Calculated properties

Q: What does r2SCAN+rVV10 give for tetragonal HgNa₂SiSe₄ (I4̄)?
A: The cell volume (Z = 2) is 437.1 Å³.

Q: What does r2SCAN+D3 give for tetragonal I (I4/mmm)?
A: The cell volume (2 atoms) is 94.26 Å³ and the volume per atom is 47.13 Å³.

Task: estimate the SevenNet-0 (machine-learned potential) result for rhombohedral TlCsO₂ (R3̄m).
Answer: cell volume (hexagonal axes, 12 atoms) 229.6 Å³

Task: estimate the PET-MAD-S 1.6 (machine-learned potential) result for hexagonal SnIn₄C₂Se (P6̄m2).
Answer: cell volume (Z = 1) 152.5 Å³

Q: What does r²SCAN give for orthorhombic Al₂GeSe (Pmmm)?
A: The cell volume is 75.61 Å³ and the number of formula units Z is 1.

Q: What does GGA-PBEsol give for rhombohedral Cd₃HgSTe₃ (R3m)?
A: The cell volume (hexagonal axes) is 763.9 Å³ and the number of atoms in the cell is 24.

Task: estimate the LDA result for InBiCl6 (P312).
Answer: cell volume 218.9 Å³ and number of formula units Z 1

Q: What does r²SCAN give for IrPt6Ag (P4/mmm)?
A: The cell volume (Z = 1) is 122.6 Å³.

Q: What does GGA-PBEsol give for orthorhombic Hg₄Pd₃ (Immm)?
A: The cell volume is 248.5 Å³ and the number of formula units Z is 2.

Q: What does HSE give for trigonal AgPt₂ (P3̄m1)?
A: The cell volume (3 atoms) is 47.22 Å³.

Task: estimate the Stillinger-Weber (force field) result for rhombohedral ordered Hg₀.₅Zn₀.₅Se (R3m).
Answer: cell volume (hexagonal axes) 303.3 Å³ and number of atoms in the cell 12

Q: What does WC give for trigonal ordered InP₀.₅Sb₀.₅ (P3m1)?
A: The cell volume (4 atoms) is 118.8 Å³.

Task: estimate the MEAM (force field) result for hexagonal PdCo₂ (P6̄2m).
Answer: cell volume (Z = 2) 75.04 Å³ and volume per atom 12.51 Å³

Task: estimate the PET-MAD-S 1.6 (machine-learned potential) result for monoclinic AuAg₂Na₃F₆ (C2/m).
Answer: cell volume 361.5 Å³, number of atoms in the cell 24 and volume per atom 15.06 Å³

Task: estimate the r²SCAN result for hcp Ru.
Answer: cell volume 26.98 Å³ and number of atoms in the cell 2

Task: estimate the GGA-PBEsol result for tetragonal Ni₃Co₂Fe (P4mm).
Answer: cell volume 63.12 Å³ and number of atoms in the cell 6